Formula, Space group, Theory, Result
Mo2MnGaN, P4/mmm, DFT (r2SCAN), "ε″ (interband, 3 eV) 14; ε″ (interband, 5 eV) 11"
La2YIn, I4/mmm, DFT (r2SCAN), "ε″ (interband, 0.5 eV) 67; ε″ (interband, 0.75 eV) 38; ε″ (interband, 1 eV) 39; ε″ (interband, 1.25 eV) 32; ε″ (interband, 1.5 eV) 30; ε″ (interband, 2 eV) 23"
Rb2K2Hg2O, C2/m, DFT (r2SCAN), "ε″ (interband, 3 eV) 2.1; ε″ (interband, 5 eV) 2.3"
Zn5GaAl6, C2/m, DFT (r2SCAN), "ε″ (interband, 3 eV) 9.8; ε″ (interband, 5 eV) 1.5"
V2InC, R-3m, DFT (r2SCAN), "ε″ (interband, 3 eV) 15; ε″ (interband, 5 eV) 11"
Sc3Ni7Si4, C2/m, DFT (r2SCAN), "ε″ (interband, 3 eV) 12; ε″ (interband, 5 eV) 7.7"
NiCu2Au, I-4m2, DFT (r2SCAN), "ε″ (interband, 0.5 eV) 40; ε″ (interband, 0.75 eV) 33; ε″ (interband, 1 eV) 28; ε″ (interband, 1.25 eV) 25; ε″ (interband, 1.5 eV) 23; ε″ (interband, 2 eV) 20"
Mg2Pd4SnSb, R-3m, DFT (r2SCAN), "ε″ (interband, 3 eV) 14; ε″ (interband, 5 eV) 6.5"